Calculated properties

## SrMnSbF (#129)
r²SCAN results
formation energy per atom: -2.1 eV per atom

## gallium aluminum oxide Ga3Al5O12 (#146)
HSE06 results
formation energy per atom: -2.7 eV per atom

## Zn0.933Ca0.067Se (#216), random alloy
r²SCAN results
formation energy per atom: -0.9 eV per atom

## NbCuSi (P4/nmm)
r²SCAN results
formation energy per atom: -0.5 eV per atom

## barium copper neptunium selenide BaCuNpSe3 (#11)
r²SCAN+rVV10 results
formation energy per atom: -1.7 eV per atom

## La2NI2Br (#12)
r²SCAN+rVV10 results
formation energy per atom: -1.9 eV per atom

## TiFe4Rh (F-43m)
r²SCAN results
formation energy per atom: -0.2 eV per atom

## sodium silver lutetium fluoride NaAg2LuF8 (#97)
r²SCAN results
formation energy per atom: -2.6 eV per atom

## barium palladium plutonium oxide BaPdPuO6 (#163)
r²SCAN results
formation energy per atom: -2.1 eV per atom

## intermetallic Mn3FeNi2 (#123)
vdW-DF-cx results
remark: doubtful: it includes the strain energy of another functional's geometry
formation energy per atom: 0.2 eV per atom

## BaLaBiZrO6 (#146)
SevenNet-0 (machine-learned potential) results
formation energy per atom: -2.7 eV per atom

## Gd5O4(TeO3)2Cl3 (#12)
r²SCAN results
formation energy per atom: -2.9 eV per atom

## cesium aluminum silicide CsAlSi (#129)
r²SCAN+rVV10 results
formation energy per atom: -0.1 eV per atom

## TiVSeTe3 (#156)
r²SCAN results
remark: doubtful: it includes the strain energy of another functional's geometry
formation energy per atom: -0.6 eV per atom

## indium niobium sulfide InNb6S8 (#147)
r²SCAN results
formation energy per atom: -1.2 eV per atom

## Lu2FeAl4Ge2 (I4/mmm)
r²SCAN results
formation energy per atom: -0.5 eV per atom

## intermetallic Ti5Au2Al (#139)
r²SCAN results
formation energy per atom: -0.4 eV per atom

## intermetallic YMg2Pt (#63)
r²SCAN results
formation energy per atom: -0.8 eV per atom

## titanium zinc silicide Ti2Zn3Si (#12)
r²SCAN results
formation energy per atom: -0.3 eV per atom

## bismuth indium sulfide BiIn3S6 (#11)
r²SCAN+rVV10 results
formation energy per atom: -0.7 eV per atom

## Ga3As2N (#36)
GGA-PBEsol results
formation energy per atom: -0.3 eV per atom

## intermetallic Sr3Al (#123)
GGA-PBEsol results
formation energy per atom: 0.0 eV per atom

## CdAlSbSe (#160)
MS2 results
formation energy per atom: -0.4 eV per atom

## calcium vanadium fluoride Ca2VF8 (#12)
r²SCAN+U results
formation energy per atom: -3.7 eV per atom